Simulation summary

Si2 Sn3 in #74; HSE; volume of the conventional unit cell: 568.1 Å³; number of atoms in the cell: 20
Mg1 S3 Te3 Zn5 in #156; GGA-PBEsol; volume of the conventional unit cell: 288.4 Å³; number of atoms in the cell: 12; volume per atom: 24.03 Å³
Li1 Ru2 Sn1 in #225; r²SCAN; volume of the conventional unit cell: 235.8 Å³; number of formula units Z: 4
shannonite dilead oxycarbonate; r²SCAN+rVV10; volume of the conventional unit cell (Z = 4): 423.9 Å³; volume per atom: 15.14 Å³
Cl1 I5 Ir3 P3 in #157; r²SCAN+D3(BJ); volume of the conventional unit cell (12 atoms): 298.4 Å³
Ni1 Si3 Ti1 in #65; GGA-PBEsol; volume of the conventional unit cell: 279.9 Å³; number of formula units Z: 4
F6 Pb1 Ra2 in #42; r²SCAN; volume of the conventional unit cell: 738.4 Å³; number of atoms in the cell: 36
Cu2 Ge2 Y1 Zr1 in #187; SOGGA11; volume of the conventional unit cell (Z = 1): 114.6 Å³
Cd3 Gd3 Rh2 in #189; r²SCAN; volume of the conventional unit cell (Z = 1): 183.0 Å³; volume per atom: 22.88 Å³
PZT 50/50 in #160; GGA-PBEsol; volume of the conventional unit cell (hexagonal axes): 399.5 Å³; number of atoms in the cell: 30; volume per atom: 13.32 Å³
VCu3 in P4/mmm; vdW-DF3-opt2; volume of the conventional unit cell: 47.43 Å³; number of atoms in the cell: 4
Ga4 Rh1 in #114; SevenNet-0 (machine-learned potential) (remark: doubtful: it relaxed to a cell whose proportions differ from the given one's by over 8%); volume of the conventional unit cell: 172.3 Å³; number of formula units Z: 2
K1 Ni2 Se2 in #139; AM05; volume of the conventional unit cell (Z = 2): 195.5 Å³; volume per atom: 19.55 Å³
copper; GGA-PBEsol; volume of the conventional unit cell: 45.82 Å³; number of atoms in the cell: 4
SrNiCuSi in R3m; SevenNet-l3i5 (machine-learned potential); volume of the conventional unit cell (hexagonal axes, Z = 3): 228.6 Å³; volume per atom: 19.05 Å³
Ca1 I1 P1 Sr1 in #25; LDA; volume of the conventional unit cell: 157.6 Å³; number of formula units Z: 1